DFT results

r2SCAN predicts that Ti4RhBi2 (I4/mcm) has an energy above hull of 22 meV/atom, a cohesive energy of 4.51 eV/atom, a states at Fermi level of 0.39 per eV per atom, an unenhanced Sommerfeld coefficient of 6.44 mJ/(mol K²), a density of 8.32 g/cm³ and a formation energy with spin-orbit coupling of -0.381 eV/atom.
r2SCAN predicts that Ho5Ge3C (P63/mcm) has an energy above hull of 14 meV/atom, a states at Fermi level of 0.71 per eV per atom, an unenhanced Sommerfeld coefficient of 14.94 mJ/(mol K²) and a density of 8.88 g/cm³.
r2SCAN predicts that Ba3ZrNb5O12 (P4/nmm) has an energy above hull of 4 meV/atom, a cohesive energy of 6.72 eV/atom, a states at Fermi level of 0.12 per eV per atom, an unenhanced Sommerfeld coefficient of 6.1 mJ/(mol K²) and a density of 6.69 g/cm³.
r²SCAN+rVV10 predicts that AuIrTe4 (P2/m) has an energy above hull of 0.0 meV/atom, a cohesive energy of 3.81 eV/atom, a states at Fermi level of 0.14 per eV per atom, an unenhanced Sommerfeld coefficient of 2.04 mJ/(mol K²), a density of 9.38 g/cm³ and a formation energy with spin-orbit coupling of -0.231 eV/atom.